Computed values

orthorhombic BaTeSe in Amm2, no. 38
functional: r²SCAN+rVV10
calculated band gap: 0.00 eV

orthorhombic Sr6Ir(CN2)2N3 in P21212, no. 18
functional: r2SCAN
bulk modulus: 64 GPa

tetragonal intermetallic Mo2Co3Pt2Ni in I-4m2, no. 119
functional: PET-OMat-S (machine-learned potential)
elastic constant C44: 143.9 GPa
Poisson's ratio (Hill average): 0.298
longitudinal speed of sound in a polycrystal: 5.351 km/s
transverse speed of sound in a polycrystal: 2.872 km/s
elastic Debye temperature: 406.4 K

BaSr3Ge2As4 in P21
functional: HSE06
onset of strong absorption (10 per μm): 1.691 eV
reflectance at 589 nm: 35.50 %
refractive index at 589 nm: 3.668
extinction coefficient at 589 nm: 0.979
refractive index at 193 nm: 1.520
extinction coefficient at 193 nm: 2.029